Computed values

Formula, Space group, Case, Functional, Result
orthorhombic AgSH, #39, -, r2SCAN+rVV10, root mean square displacement (RMSD) of S along the crystallographic a axis at 298 K 0.205 angstrom; rms displacement of S along the b axis at 298 K 0.230 angstrom; rms displacement of S along c at 298 K 0.189 angstrom
ordered Hf0.5Zr0.5O2, #7, "oxygen vacancy neighboring a fluorine-on-oxygen substitution (V_O–F_O), atomically ordered alloy", PBE0, binding energy Eb (energy cost of separating the pair) for (F_O–V_O)^{+3} formed from F_O^{+1} + V_O^{+2} -0.24 eV; binding energy Eb (energy cost of separating the pair) for (F_O–V_O)^{+2} formed from F_O^{+1} + V_O^{+1} -0.13 eV; binding energy Eb (energy cost of separating the pair) for (F_O–V_O)^{+1} formed from F_O^{+1} + V_O^{0} 0.05 eV; binding energy Eb (energy cost of separating the pair) for (F_O–V_O)^{0} formed from F_O^{+1} + V_O^{-1} 0.21 eV; binding energy Eb (energy cost of separating the pair) for (F_O–V_O)^{-3} formed from F_O^{-1} + V_O^{-2} 0.81 eV